Calculated properties

Q: What does r²SCAN+rVV10 with HSE06 band edges give for tellurium on the iodine site in Tc3Se4I (P2_1/c, #14)?
A: The trap level E_t − E_v (0/+1) is 0.00 eV, the trap depth E_c − E_t (0/+1) is 1.44 eV, the trap level E_t − E_v (-1/0) is 1.05 eV and the trap depth E_c − E_t (-1/0) is 0.39 eV.

Task: estimate the r²SCAN with HSE06 band edges result for a vacant oxygen site in M-YTaO4 (Wyckoff site 8f, x = 0.24, y = 0.47, z = 0.21).
Answer: trap level E_t − E_v (+1/+2) 3.44 eV, trap depth E_c − E_t (+1/+2) 2.27 eV, trap level E_t − E_v (0/+1) 3.85 eV, trap depth E_c − E_t (0/+1) 1.87 eV, trap level E_t − E_v (-1/0) 5.12 eV and trap depth E_c − E_t (-1/0) 0.59 eV

Q: What does hybrid DFT (HSE06) give for europium on the gallium site in CuPt-ordered Ga0.5Al0.5As?
A: The trap level E_t − E_v (-1/0) is 0.82 eV and the trap depth E_c − E_t (-1/0) is 0.90 eV.

Q: What does hybrid DFT (HSE06) give for fluorine on the sulfur site in LaBiCu2O2S2 (P4mm, #99) (site multiplicity 1, Wyckoff letter b, coordinates 0.5, 0.5, 0.83)?
A: The trap level E_t − E_v (0/+1) is 1.42 eV and the trap depth E_c − E_t (0/+1) is 0.00 eV.

Q: What does DFT (r2SCAN) give for titanium on the magnesium site in a-Mg14.29Al28.57O57.14 (site-averaged) (remark: the same calculation in HSE06 failed its lab check; a learned potential made the glass)?
A: The trap level E_t − E_v (+1/+2) is 2.10 eV, the trap level E_t − E_v (0/+1) is 3.51 eV and the trap level E_t − E_v (-1/0) is 4.39 eV.

Task: estimate the r²SCAN with HSE06 band edges result for tin on the copper site in Cu2BeSnS4 (I-42m, #121) (remark: further charges may be stable).
Answer: trap level E_t − E_v (+2/+3) 0.11 eV, trap depth E_c − E_t (+2/+3) 1.05 eV, trap level E_t − E_v (+1/+2) 0.29 eV, trap depth E_c − E_t (+1/+2) 0.86 eV, trap level E_t − E_v (0/+1) 1.13 eV and trap depth E_c − E_t (0/+1) 0.03 eV

Q: What does r²SCAN with HSE06 band edges give for interstitial hydrogen in AcSF (P4/nmm, #129)?
A: The trap level E_t − E_v (-1/+1) is 2.61 eV and the trap depth E_c − E_t (-1/+1) is 0.31 eV.

Task: estimate the hybrid DFT (HSE06) result for a vacant sulfur site in AuPS4 (P-1, #2) (site multiplicity 2, Wyckoff letter i, coordinates 0.19, 0.77, 0.48) (remark: From another starting structure this defect rearranged the whole cell, so a lower form exists, its energies are upper limits, and its levels may be wrong).
Answer: trap level E_t − E_v (-1/0) 1.80 eV and trap depth E_c − E_t (-1/0) 0.06 eV